Simulation summary

Crystal & Symmetry & System & Functional & Result \\
\hline
C$_{20}$H$_{24}$Cl$_2$N$_8$Ru & I4 & - & r2SCAN+rVV10 & mean Bader basin volume (Ru) 12.6 Å³; mean Bader basin volume (C) 9.8 Å³; mean Bader basin volume (N) 14.5 Å³; mean Bader basin volume (H) 6.3 Å³; mean Bader basin volume (Cl) 29.6 Å³ \\
RbNaTiO3 & C2/c & (101) surface, ending in O over RbNaTiO, from the bulk band edges & DFT-HSE06 & surface ionization energy 6.17 eV \\
PdRhMgSb & F$\bar{4}$3m & - & DFT-r2SCAN & states at the Fermi level 0.60 per eV per atom \\
YGd$_7$O$_{12}$ & I2$_1$2$_1$2$_1$ & at a temperature of 600 K & DFT-r2SCAN & lattice thermal conductivity within one 100 nm grain (a) 3.0 W/(m K); lattice thermal conductivity within one 100 nm grain (b) 3.0 W/(m K); lattice thermal conductivity within one 100 nm grain (c) 2.9 W/(m K) \\
GaLa$_2$Si & Amm2 & - & DFT-r2SCAN & electrons per atom (filled shells, Ga 4p) 2.1; band centre from the Fermi level (filled shells, Ga 4p) -1.92 eV; electrons per atom (filled shells, Si 3p) 2.9; band centre from the Fermi level (filled shells, Si 3p) -2.14 eV \\
BaMoO4 & P21/m & - & r2SCAN shifted to the HSE06 gap & refractive index at long wavelengths 1.92; electronic permittivity 3.69; refractive index at 589 nm 1.96; birefringence at long wavelengths 0.077; birefringence at 589 nm 0.084; Abbe number 34 \\
In$_5$ZnY$_6$ & Cmmm & - & DFT-r2SCAN & interband ε2 (0.5 eV) 8.7; interband ε2 (0.75 eV) 13; interband ε2 (1 eV) 28; interband ε2 (1.25 eV) 41; interband ε2 (1.5 eV) 38; interband ε2 (2 eV) 25 \\
Ga$_3$Y$_2$La$_3$O$_{12}$ & Ia$\bar{3}$d & at a temperature of 300 K & DFT-r2SCAN & frequency below which heat is carried in 100 nm grains (50%) 59 cm-1; frequency below which heat is carried in 100 nm grains (90%) 175 cm-1 \\
Al$_2$SbBi & P$\bar{4}$m2 & - & DFT-r2SCAN & bulk modulus 50 GPa \\
C6H8FeN4O3 & P-1 & - & r2SCAN+rVV10 & mean Bader basin volume (Fe) 11.3 Å³; mean Bader basin volume (C) 9.9 Å³; mean Bader basin volume (O) 17.0 Å³; mean Bader basin volume (N) 12.0 Å³; mean Bader basin volume (H) 6.1 Å³ \\
FrHBrCl & Pm & - & r2SCAN+rVV10 shifted to the HSE06 gap & refractive index at long wavelengths 1.61; electronic permittivity 2.60; refractive index at 589 nm 1.63; birefringence at long wavelengths 0.172; birefringence at 589 nm 0.187; Abbe number 39 \\
CdPbSrO$_2$Br$_2$ & Cm & at a temperature of 300 K & DFT-r2SCAN & lattice thermal conductivity within one 100 nm grain (a) 1.2 W/(m K); lattice thermal conductivity within one 100 nm grain (b) 1.5 W/(m K); lattice thermal conductivity within one 100 nm grain (c) 0.79 W/(m K) \\
Cmcm NbB(001) on Fm-3m Cu(111) & - & - & r2SCAN+rVV10 & work of separation 3.55 J/m²; shortest distance across 2.14 Å; contact potential -1.40 eV \\
Tl$_2$BaS$_4$ & Cccm & - & DFT-PBEsol & transverse speed of sound in a polycrystal 1.615 km/s; elastic Debye temperature 176.7 K \\
KAu4Sn6 & Fddd & - & DFT-r2SCAN & shear modulus 24.4 GPa; Young's modulus 64.9 GPa; Poisson ratio 0.33; density 9.41 g/cm³; hydrostatic bulk modulus 63.5 GPa; universal anisotropy index 0.30 \\
ordered GaSe$_{0.75}$S$_{0.25}$ & P6$_3$mc & - & rVV10 & volume 24.9 Å³ per atom \\